At the PET-OMat-S (machine-learned potential) level, rhombohedral Y2Ni2SiTe (space group #160) shows a unit cell volume (hexagonal axes) of 361.5 Å³ and a number of formula units Z of 3.
At the r²SCAN+rVV10 level, rhombohedral K4BeSb2 (space group #166) shows a cell volume (hexagonal axes) of 834.1 Å³ and a number of formula units Z of 3.
According to DFT (r2SCAN), Mg2HgCd (space group Pmm2) has a unit cell volume of 82.60 Å³, a number of formula units Z of 1 and a volume per atom of 20.65 Å³.
At the DFT (r2SCAN) level, hexagonal La2Rh2Te (space group #194) shows a unit-cell volume (10 atoms) of 272.2 Å³.
At the DFT (PBEsol) level, orthorhombic Cr2Ir3Pt3 (space group #69) shows a volume of the conventional unit cell (Z = 4) of 444.5 Å³ and a volume per atom of 13.89 Å³.
According to DFT (r2SCAN), orthorhombic VMn2B3 (space group #63) has a unit cell volume of 208.3 Å³ and a number of atoms in the cell of 24.
According to Stillinger-Weber (force field), monoclinic Zn7S4TeSe2 (space group #8) has a unit-cell volume of 618.6 Å³ and a number of formula units Z of 2.
At the DFT (r2SCAN) level, tetragonal InSnTaO6 (space group #102) shows a unit cell volume (Z = 2) of 220.1 Å³.
At the r²SCAN+U level, LiMnFeF6 (space group P321) shows a cell volume of 310.5 Å³ and a number of formula units Z of 3.
According to HSE12s, PtCu2 (space group Fm-3m) has a unit cell volume of 195.5 Å³ and a number of atoms in the cell of 12.
At the PET-OMat-S (machine-learned potential) level, monoclinic ZnIn2S4 (space group #5) shows a unit cell volume (14 atoms) of 349.4 Å³.
According to hybrid DFT (HSE06), Ag15Sn2P15N32 (space group I-4) has a volume of the conventional unit cell of 1454 Å³ and a number of formula units Z of 2.
According to r²SCAN+rVV10, monoclinic Sb3O4F7 (space group #11) has a conventional cell volume (56 atoms) of 710.1 Å³ and a volume per atom of 12.68 Å³.
According to DFT (r2SCAN), tetragonal La2VZnN (space group #123) has a cell volume (5 atoms) of 108.6 Å³ and a volume per atom of 21.72 Å³.
According to SevenNet-l3i5 (machine-learned potential), monoclinic ZnS (space group #8) has a volume of the conventional unit cell (Z = 8) of 324.1 Å³.
At the r²SCAN+rVV10 level, trigonal Pb5Bi2Se8 (space group #164) shows a cell volume V (Z = 1) of 433.9 Å³ and a volume per atom of 28.93 Å³.
According to DFT (r2SCAN), hexagonal Y5Ir3 (space group #193) has a unit cell volume of 373.9 Å³, a number of formula units Z of 2 and a volume per atom of 23.37 Å³.
According to DFT (r2SCAN), tetragonal TaAlW2Mo2 (space group #139) has a cell volume V of 382.3 Å³ and a number of atoms in the cell of 24.
At the DFT (r2SCAN) level, orthorhombic Ga2AlAs3 (space group #36) shows a conventional cell volume (24 atoms) of 547.3 Å³.
At the PBE0-1/3 level, tetragonal CdGa2SiAs4 (space group #121) shows a volume of the conventional unit cell of 371.3 Å³ and a number of formula units Z of 2.
At the r²SCAN+rVV10 level, monoclinic SrSbAs (space group #6) shows a volume of the conventional unit cell (Z = 2) of 172.6 Å³.
According to r²SCAN+SOC, monoclinic Sc6Bi2SbTe3 (space group #12) has a cell volume of 625.1 Å³, a number of atoms in the cell of 24 and a volume per atom of 26.05 Å³.
At the MACE-MPA-0 (machine-learned potential) level, GaSb (space group R-3m) shows a cell volume (hexagonal axes) of 360.9 Å³ and a number of atoms in the cell of 12.
At the r²SCAN+SOC level, Zr3MoSi2 (space group Fmm2) shows a volume of the conventional unit cell of 428.0 Å³ and a number of formula units Z of 4.